First-principles data

Hf6B3N2 (C2/m); PET-OMat-S (machine-learned potential); unit cell volume (22 atoms): 313.5 Å³
Ga4S (I4/m); r2SCAN+rVV10; unit cell volume: 177.8 Å³; number of formula units Z: 2
NiGe (nickel germanide) (P6/mmm); r2SCAN; unit cell volume (6 atoms): 83.43 Å³
Mg2IrSi2 (P4/mbm); HSE06; unit cell volume (10 atoms): 160.1 Å³